Calculated properties

crystal; space group; functional; remark; result
CsTbZnSe3; Cmcm; r²SCAN+rVV10 shifted to the HSE06 gap; 4f levels left out; "lowest photon energy with direct absorption coefficient α_dir ≥ 1 μm⁻¹ 3.13 eV; calculated energy difference ΔE (absorption onset minus band gap) 0.15 eV; lowest photon energy with direct absorption coefficient α_dir ≥ 10 μm⁻¹ 3.69 eV; linear absorption coefficient (direct transitions, 589 nm) 0.00 per μm; ideal solar conversion efficiency of a 0.5 micron thick PV cell without phonon-assisted absorption 3.0 %"
YTb2Li3S6; C2/m; r2SCAN; -; "a-axis electron effective mass 0.45 m₀; me* along b 0.45 m₀; electron effective mass perpendicular to the ab plane 0.55 m₀"